DFT results

Sc2GaN3 (Immm) by DFT-PBEsol → unit cell volume 127.6 Å³, number of formula units Z 2
Sc3Ni6Si2 (Im-3m) by DFT-r2SCAN → volume of the unit cell (Z = 4) 597.1 Å³, volume per atom 13.57 Å³